DFT results

Calculations on Ni4TiGeO8 [Immm] (temperature: 300) with Boltzmann equation in r²SCAN+U (remark: without scattering by spins) yield a mean lattice thermal conductivity in r2SCAN+U at 300 K of 8.16 W/(m K), a lattice thermal conductivity in its worst direction at 300 K by the Boltzmann equation in r2SCAN+U of 6.76 W/(m K) and a ratio of the best direction's lattice thermal conductivity to the worst's at 300 K by the Boltzmann equation in r2SCAN+U of 1.60.